We ran r²SCAN + SOC on AgMnScCl6 (P-31c) and found that its magnetic anisotropy energy density is -0.033 MJ/m³ and its magnetocrystalline anisotropy energy is -0.045 meV per magnetic atom.
We ran r²SCAN + SOC on BaCrRuP2 (I-4m2) and found that its magnetic anisotropy energy density is 0.77 MJ/m³ and its magnetocrystalline anisotropy energy is 0.48 meV per magnetic atom.
We ran r²SCAN + SOC on O3-KCrO2 and found that its magnetic anisotropy energy density is 0.18 MJ/m³ and its magnetocrystalline anisotropy energy is 0.053 meV per magnetic atom.
We ran r²SCAN + SOC on C12H10MnN2O6 (C2/c) and found that its magnetic anisotropy energy density is 0.032 MJ/m³ and its magnetocrystalline anisotropy energy is 0.056 meV per magnetic atom.
We ran r²SCAN + SOC on KLiRuF6 (P312) and found that its magnetic anisotropy energy density is -8.55 MJ/m³, its magnetocrystalline anisotropy energy is -7.3 meV per magnetic atom and its net spin magnetization is 0.17 T.
We ran r²SCAN + SOC on MgMnTe2 (P-4m2) and found that its magnetic anisotropy energy density is -0.043 MJ/m³ and its magnetocrystalline anisotropy energy is -0.034 meV per magnetic atom.
We ran r²SCAN + SOC on CrMn2ZnN (P4/mmm) and found that its magnetic anisotropy energy density is -0.52 MJ/m³ and its magnetocrystalline anisotropy energy is -0.067 meV per magnetic atom.
When MnAu3Zn4 (I4/mmm) is calculated with r²SCAN + SOC, the magnetic anisotropy energy density is -0.43 MJ/m³, the magnetocrystalline anisotropy energy is -0.33 meV per magnetic atom and the net spin magnetization is 0.39 T.
When C10H14ClMnN5O5 (P-1) is calculated with r²SCAN + SOC, the magnetic anisotropy energy density is 0.0099 MJ/m³ and the magnetocrystalline anisotropy energy is 0.021 meV per magnetic atom.
We ran r²SCAN + SOC on FeB2 (P63/mmc) and found that its magnetic anisotropy energy density is 1.05 MJ/m³ and its magnetocrystalline anisotropy energy is 0.15 meV per magnetic atom.
When RbF2 (I4/mmm) is calculated with r²SCAN + SOC, the magnetic anisotropy energy density is 0.042 MJ/m³ and the magnetocrystalline anisotropy energy is 0.0077 meV per magnetic atom.
We ran r²SCAN + SOC on TaMnPt2 (Pmmm) and found that its magnetic anisotropy energy density is 1.55 MJ/m³.
We ran r²SCAN + SOC on La2CrPdAs2O2 (P-4m2) and found that its magnetic anisotropy energy density is 0.62 MJ/m³ and its magnetocrystalline anisotropy energy is 0.58 meV per magnetic atom.
We ran r²SCAN + SOC on FeAlTeO6 (P-31c) and found that its magnetic anisotropy energy density is -0.34 MJ/m³ and its magnetocrystalline anisotropy energy is -0.20 meV per magnetic atom.
We ran r²SCAN + SOC on MnPt4CuGa2 (P4/mmm) and found that its magnetic anisotropy energy density is 3.25 MJ/m³ and its magnetocrystalline anisotropy energy is 2.3 meV per magnetic atom.
We ran r²SCAN + SOC on VNi6Pt (P-6m2) and found that its magnetic anisotropy energy density is -2.71 MJ/m³, its magnetocrystalline anisotropy energy is -1.5 meV per magnetic atom and its net spin magnetization is 0.08 T.